DFT results

## VAgO₃ (#11)
r2SCAN results
mean onsite force constant of the silver atoms: 62 N/m
mean onsite force constant of the vanadium atoms: 639 N/m
mean onsite force constant of the oxygen atoms: 230 N/m

## NaCd2Zn2P3 (R-3m)
r2SCAN results
mean onsite force constant of the sodium atoms: 29 N/m
mean onsite force constant of the cadmium atoms: 74 N/m
mean onsite force constant of the zinc atoms: 100 N/m
mean onsite force constant of the phosphorus atoms: 127 N/m

## FeAgF₅ (#15)
r2SCAN+U results
mean onsite force constant of the silver atoms: 212 N/m
mean onsite force constant of the iron atoms: 329 N/m
mean onsite force constant of the fluorine atoms: 114 N/m

## PtNa₃H₄ (#63)
r2SCAN results
mean onsite force constant of the sodium atoms: 33 N/m
mean onsite force constant of the platinum atoms: 329 N/m
mean onsite force constant of the hydrogen atoms: 87 N/m

## K₂NaCoN₆O₁₂ (#202)
r2SCAN+U results
mean onsite force constant of the potassium atoms: 28 N/m
mean onsite force constant of the sodium atoms: 21 N/m
mean onsite force constant of the cobalt atoms: 489 N/m
mean onsite force constant of the nitrogen atoms: 778 N/m
mean onsite force constant of the oxygen atoms: 384 N/m

## IrK₄O₄ (#12)
r2SCAN results
mean onsite force constant of the potassium atoms: 48 N/m
mean onsite force constant of the iridium atoms: 512 N/m
mean onsite force constant of the oxygen atoms: 167 N/m

## ZnO (#186)
r2SCAN results
mean onsite force constant of the zinc atoms: 176 N/m
mean onsite force constant of the oxygen atoms: 206 N/m

## Cs3LaY2S6 (C2/m)
r2SCAN+rVV10 results
mean onsite force constant of the cesium atoms: 35 N/m
mean onsite force constant of the lanthanum atoms: 132 N/m
mean onsite force constant of the yttrium atoms: 126 N/m
mean onsite force constant of the sulfur atoms: 86 N/m